Computed values

ferrous tantalate (P42/mnm), (110) surface plane; r²SCAN+rVV10; surface ionization energy 4.8 eV
MnTeO4 (P21/c); r²SCAN+U; Mn 3d orbital occupancy per atom 5.1; occupied Mn 3d band center relative to the valence band maximum -2.32 eV; Te 5s orbital occupancy per atom 0.7; occupied Te 5s band center relative to the valence band maximum -11.10 eV; Te 5p orbital occupancy per atom 1.3; occupied Te 5p band center relative to the valence band maximum -7.10 eV